Simulation summary

AuPbSb (gold lead antimonide) (space group F-43m) | OFR2 | unit-cell volume: 320.8 Å³ | number of atoms in the cell: 12